Calculated properties

CuV2O6 (C2/c), at 300 K by r²SCAN => median heat-carrier speed 2.5 km s⁻¹
KBe2(BO3)F2 (R-3c), at 300 K by r²SCAN => median velocity of phonons carrying heat along the best-conducting direction 3.2 km s⁻¹, median heat-carrier lifetime in the most thermally conductive direction 1.1 ps
CsScGeS3 (P21/m), at 300 K by r²SCAN+rVV10 => median phonon group velocity (heat-carrying modes, minimum-κ direction) 1.6 km s⁻¹, median relaxation time of heat-carrying phonons along the lowest-κ direction 23 ps
AsI3 (R-3), at 300 K by r²SCAN+rVV10 => median phonon group velocity (heat-carrying modes, minimum-κ direction) 0.83 km s⁻¹, median relaxation time of heat-carrying phonons along the lowest-κ direction 8.2 ps
Ba2ZnAs2 (Cmc21), at 300 K by r²SCAN+rVV10 => median phonon group velocity (heat-carrying modes, minimum-κ direction) 1.4 km s⁻¹, median relaxation time of heat-carrying phonons along the lowest-κ direction 14 ps
MnFeOTe (P21/m), at 300 K by r²SCAN => median velocity of phonons carrying heat along the best-conducting direction 1.6 km s⁻¹, median heat-carrier lifetime in the most thermally conductive direction 6.1 ps
HoBi2O4I (P4/mmm), at 300 K by r²SCAN => median velocity of phonons carrying heat along the best-conducting direction 1.7 km s⁻¹, median heat-carrier lifetime in the most thermally conductive direction 10 ps
HfNF (P21/c), at 300 K by r²SCAN => median velocity of phonons carrying heat along the best-conducting direction 2.7 km s⁻¹, median heat-carrier lifetime in the most thermally conductive direction 3.0 ps